Computed values

YHf2Ta4N8 (P2/m) / r2SCAN / volume of the conventional unit cell (Z = 1): 180.6 Å³
Al3PAsSb (No. 156) / HSE06 / volume of the conventional unit cell (12 atoms): 289.0 Å³
CuLiBrCl (No. 160) / r²SCAN+D4 / volume of the conventional unit cell (hexagonal axes): 257.0 Å³ / number of formula units Z: 3
BiSr2Br2 (No. 139) / HSE06 / volume of the conventional unit cell (10 atoms): 366.5 Å³
HgMgTe2 (No. 31) / PET-OMAD-S+D3(BJ) (machine-learned potential) / volume of the conventional unit cell: 261.7 Å³ / number of atoms in the cell: 8 / volume per atom: 32.71 Å³
Al4NiCo5Ta2 (No. 139) / OFR2 / volume of the conventional unit cell (24 atoms): 289.9 Å³ / volume per atom: 12.08 Å³
FeCoSr3O7 (No. 107) / r²SCAN+U / volume of the conventional unit cell: 297.6 Å³ / number of atoms in the cell: 24
SnAuYS3 (No. 62) / r2SCAN / volume of the conventional unit cell: 587.5 Å³ / number of formula units Z: 4 / volume per atom: 24.48 Å³
Mn5Cd8I26 (No. 2) / r²SCAN+rVV10 / volume of the conventional unit cell (Z = 1): 1420 Å³
cinnabar-type mercury selenide / PBEsol / volume of the conventional unit cell (Z = 3): 152.1 Å³
Hg2Cd2MgSe5 (No. 160) / PBEsol / volume of the conventional unit cell (hexagonal axes, 30 atoms): 840.4 Å³ / volume per atom: 28.01 Å³
CuPdRb2F6 (No. 225) / r2SCAN / volume of the conventional unit cell: 584.3 Å³ / number of atoms in the cell: 40
NbTaBa2O6 (No. 225) / SevenNet-l3i5 (machine-learned potential) / volume of the conventional unit cell: 570.7 Å³ / number of formula units Z: 4
Zn7HgSe4S4 (No. 111) / r2SCAN / volume of the conventional unit cell: 349.3 Å³ / number of formula units Z: 1
GaNi2Nb (No. 123) / LDA / volume of the conventional unit cell: 49.78 Å³ / number of atoms in the cell: 4
CdGa2GeAs4 (I-42m) / MACE-MPA-0 (machine-learned potential) / volume of the conventional unit cell (Z = 2): 401.1 Å³
Li3Fr2Cl5 (No. 12) / PBEsol / volume of the conventional unit cell: 534.7 Å³ / number of atoms in the cell: 20
Sr2PH (P3m1) / PET-OMAD-S (machine-learned potential) / volume of the conventional unit cell: 115.2 Å³ / number of formula units Z: 1
Al2Mo3Ti2Ta (No. 5) / r2SCAN / volume of the conventional unit cell: 253.9 Å³ / number of formula units Z: 2 / volume per atom: 15.87 Å³
MgCdO2 (R-3m) / MS2 / volume of the conventional unit cell (hexagonal axes): 134.2 Å³ / number of formula units Z: 3
wurtz-stannite ZnAg2SiS4 / r2SCAN / volume of the conventional unit cell: 332.4 Å³ / number of atoms in the cell: 16
Al3Ni2Y (No. 191) / PET-OMat-S (machine-learned potential) / volume of the conventional unit cell: 286.3 Å³ / number of formula units Z: 3 / volume per atom: 15.91 Å³
ZrNbAl4 (F-43m) / OFR2 / volume of the conventional unit cell (Z = 4): 394.0 Å³ / volume per atom: 16.42 Å³
BeCoLu (No. 62) / r2SCAN / volume of the conventional unit cell: 172.6 Å³ / number of atoms in the cell: 12 / volume per atom: 14.38 Å³
ScLuBr4Cl2 (No. 12) / r²SCAN+rVV10 / volume of the conventional unit cell: 474.6 Å³ / number of formula units Z: 2
ZnGeC (No. 14) / r2SCAN / volume of the conventional unit cell (48 atoms): 777.6 Å³ / volume per atom: 16.20 Å³
GaInN2 (No. 156) / PBE+D3(BJ) / volume of the conventional unit cell: 55.17 Å³ / number of atoms in the cell: 4
barium yttrium tantalate (No. 123) / MACE-MPA-0 (machine-learned potential) / volume of the conventional unit cell: 157.9 Å³ / number of atoms in the cell: 10
zinc-blende boron phosphide / r²SCAN+U+rVV10 / volume of the conventional unit cell: 93.04 Å³ / number of atoms in the cell: 8
Pb2Na2S3 (No. 12) / r2SCAN / volume of the conventional unit cell (Z = 2): 402.2 Å³ / volume per atom: 28.73 Å³
MoWTa (No. 42) / LDA / volume of the conventional unit cell (Z = 4): 190.5 Å³ / volume per atom: 15.88 Å³
InGaO3 (Pm-3m) / SevenNet-l3i5 (machine-learned potential) / volume of the conventional unit cell: 57.24 Å³ / number of formula units Z: 1